DFT results

scheelite zirconium germanate was studied in PBE0, where its volume of the unit cell (Z = 4) equals 249.4 Å³. RuNF2 [P-1] was studied in r²SCAN+rVV10, where its volume of the unit cell (Z = 4) equals 188.8 Å³. Within r2SCAN meta-GGA, lanthanum aluminate [I4/mcm] is found to have a volume of the unit cell (20 atoms) of 217.5 Å³. Within DFT (PBEsol), Y4BCF [R-3m] is found to have a volume of the unit cell (hexagonal axes, 42 atoms) of 806.8 Å³.